Calculated properties

r²SCAN gives MgCuGa₂ (Cmcm) a unit-cell volume (Z = 4) of 254.6 Å³.
r²SCAN gives Hf₃Nb₂Sn₃ (P6₃/mcm) a unit-cell volume of 333.3 Å³ and a number of formula units Z of 2.
r²SCAN predicts that Mo₂Co₃Ni (P-6m2) has a unit-cell volume of 74.90 Å³ and a number of atoms in the cell of 6.
HSE predicts that SrCu₂O₃ (Pmmn) has a unit-cell volume of 159.6 Å³, a number of formula units Z of 2 and a volume per atom of 13.30 Å³.
r²SCAN gives Mg4CdS5 (I-4m2) a unit-cell volume of 464.0 Å³ and a number of formula units Z of 2.
r2SCAN+D3(BJ) gives ZnGaAlS₄ (I-4) a unit-cell volume of 287.0 Å³, a number of atoms in the cell of 14 and a volume per atom of 20.50 Å³.
HSE12s gives MgScRuCu (F-43m) a unit-cell volume of 253.2 Å³ and a number of atoms in the cell of 16.
r2SCAN+rVV10 gives CaIr (R-3m) a unit-cell volume (hexagonal axes) of 342.8 Å³, a number of formula units Z of 6 and a volume per atom of 28.57 Å³.